Crystal  Symmetry  Functional  Remark  Result
ordered Ga0.8Al0.2P0.8Sb0.2  Imm2  DFT (PBEsol)  -  volume of the unit cell 433.1 Å³; number of atoms in the cell 20; volume per atom 21.66 Å³
Li13Pb3  R-3m  r2SCAN meta-GGA  -  unit cell volume (hexagonal axes) 912.5 Å³; number of formula units Z 3; volume per atom 19.01 Å³
Si4GeC3  P-43m  DFT-LDA  -  cell volume V 98.65 Å³; number of formula units Z 1
MgRhSi2  Cmcm  r2SCAN meta-GGA  -  cell volume V (16 atoms) 241.6 Å³
AuCuGaAl  Cmme  DFT (PBEsol)  -  cell volume (16 atoms) 247.6 Å³
CdIr2Se4  Fd-3m  r2SCAN meta-GGA  -  conventional cell volume (Z = 8) 1234 Å³
Ti2IrRh  Cmcm  PET-MAD-S 1.6 (machine-learned potential)  -  unit-cell volume 245.7 Å³; number of atoms in the cell 16
Hf2TiSi2  C2/m  r2SCAN meta-GGA  -  cell volume V (20 atoms) 347.2 Å³
KAlS2  C2/c  SevenNet-l3i5 (machine-learned potential)  -  cell volume V (Z = 4) 448.5 Å³; volume per atom 28.03 Å³
Y2MgVO6  P21/c  r2SCAN+U  -  unit cell volume (Z = 2) 221.8 Å³; volume per atom 11.09 Å³
Sc5SnTe4  I4/m  r2SCAN meta-GGA  -  unit cell volume 513.3 Å³; number of formula units Z 2
Ho2FeGa8  P4/mmm  DFT (PBE)  -  unit cell volume 199.8 Å³; number of formula units Z 1
CsCaBr3  P63/mmc  DFT (PBE)  -  volume of the conventional unit cell (Z = 2) 400.2 Å³
OsF5 (osmium(V) fluoride)  P21/c  r2SCAN+rVV10  -  cell volume 622.1 Å³; number of formula units Z 8
TiVMo2S8  P-1  r2SCAN+rVV10  doubtful  volume of the unit cell 216.4 Å³; number of formula units Z 1
Ag12Al5In  P-62m  r2SCAN meta-GGA  -  unit cell volume (Z = 1) 304.2 Å³; volume per atom 16.90 Å³